Computed values

HSEsol run on Y2Mn2Ga [Cmmm] finished: volume of the conventional unit cell = 188.3 Å³, number of atoms in the cell = 10
PET-OMat-S (machine-learned potential) run on orthorhombic W2TeO9 [Cmmm] finished: volume of the conventional unit cell = 369.3 Å³, number of formula units Z = 2
HSEsol run on monoclinic Bi2IBr [C2/m] finished: volume of the conventional unit cell (16 atoms) = 590.1 Å³
DFT (PBE) run on hexagonal Ni2Ge [P63/mmc] finished: volume of the conventional unit cell = 71.53 Å³, number of formula units Z = 2
DFT (PBEsol) run on tetragonal NdInOSe2 [P4/nmm] finished: volume of the conventional unit cell (Z = 2) = 211.0 Å³
rVV10 run on tetragonal YbVO4 [I41/amd] finished: volume of the conventional unit cell (Z = 4) = 320.4 Å³
DFT (r2SCAN) run on hexagonal Nb12Al5SiC6 [P-62m] finished: volume of the conventional unit cell = 346.1 Å³, number of formula units Z = 1
DFT (r2SCAN) run on rhombohedral La4CuAg2Ga [R-3m] finished: volume of the conventional unit cell (hexagonal axes) = 641.0 Å³, number of atoms in the cell = 24, volume per atom = 26.71 Å³
MACE-MPA-0 (machine-learned potential) run on monoclinic CsY5S8 [C2/m] finished: volume of the conventional unit cell (28 atoms) = 781.4 Å³, volume per atom = 27.91 Å³
r²SCAN+rVV10 run on monoclinic YScH4Cl2 [Pm] finished: volume of the conventional unit cell = 105.0 Å³, number of atoms in the cell = 8
DFT (r2SCAN) run on HfMn3Rh4 [Cmmm] finished: volume of the conventional unit cell = 236.8 Å³, number of formula units Z = 2, volume per atom = 14.80 Å³
DFT (r2SCAN) run on Ba3Mg3In2Ga [P-62m] finished: volume of the conventional unit cell (Z = 1) = 294.6 Å³, volume per atom = 32.73 Å³
DFT (r2SCAN) run on orthorhombic KPdF5 [P212121] finished: volume of the conventional unit cell = 402.6 Å³, number of atoms in the cell = 28
hybrid DFT (HSE06) run on tetragonal ErMn2Si2 [I4/mmm] (remark: doubtful) finished: volume of the conventional unit cell = 184.0 Å³, number of atoms in the cell = 10, volume per atom = 18.40 Å³
DFT (r2SCAN) run on orthorhombic Sr2Au3Sb [Imm2] finished: volume of the conventional unit cell = 322.3 Å³, number of atoms in the cell = 12
DFT (r2SCAN) run on LaSc3O6 [P63/m] finished: volume of the conventional unit cell = 272.2 Å³, number of atoms in the cell = 20
r²SCAN+rVV10 run on tetragonal MgHgZn2Se4 [I-42m] finished: volume of the conventional unit cell (16 atoms) = 397.0 Å³
r²SCAN+rVV10 run on cubic Hg3In2Te2O12 [Pn-3] finished: volume of the conventional unit cell = 494.8 Å³, number of atoms in the cell = 38
DFT-LDA run on cubic Cr3Sn [Pm-3n] finished: volume of the conventional unit cell (Z = 2) = 103.5 Å³
DFT (r2SCAN) run on cubic RuRhGa2 [Fm-3m] finished: volume of the conventional unit cell (Z = 4) = 215.0 Å³
DFT (PBEsol) run on tetragonal Ba6CaMg [I4/mmm] finished: volume of the conventional unit cell (Z = 2) = 815.4 Å³, volume per atom = 50.96 Å³
DFT (r2SCAN) run on Heusler Co2TiSi finished: volume of the conventional unit cell (Z = 4) = 186.6 Å³
DFT (r2SCAN) run on monoclinic TiNb6In2 [C2/m] finished: volume of the conventional unit cell (18 atoms) = 336.6 Å³
SevenNet-l3i5 (machine-learned potential) run on tetragonal InBiSb2 [P-4m2] (remark: doubtful: it relaxed to a cell whose proportions differ from the given one's by over 8%) finished: volume of the conventional unit cell = 163.9 Å³, number of formula units Z = 1
DFT (r2SCAN) run on La2Ir5AlB2 [P4/mbm] finished: volume of the conventional unit cell = 307.6 Å³, number of formula units Z = 2
EAM (force field) run on tetragonal Fe2CoPd [P4/mmm] finished: volume of the conventional unit cell (Z = 1) = 49.50 Å³
DFT (PBE) run on SiGa [I-4m2] finished: volume of the conventional unit cell = 68.97 Å³, number of formula units Z = 2
DFT (r2SCAN) run on tetragonal Mn4Ni3PdCu8 [P4/mmm] finished: volume of the conventional unit cell = 194.1 Å³, number of formula units Z = 1
SevenNet-l3i5 (machine-learned potential) run on tetragonal Pb2NbTiO6 [P4/mmm] finished: volume of the conventional unit cell = 132.4 Å³, number of atoms in the cell = 10, volume per atom = 13.24 Å³
DFT (r2SCAN) run on orthorhombic ZrMoGa [Imma] finished: volume of the conventional unit cell (12 atoms) = 211.0 Å³
DFT (r2SCAN) run on triclinic Cs8Zr4SbF21 [P1] finished: volume of the conventional unit cell (Z = 1) = 749.4 Å³, volume per atom = 22.04 Å³
CHGNet 0.3.0 (machine-learned potential) run on B2 MgLi finished: volume of the conventional unit cell = 40.79 Å³, number of atoms in the cell = 2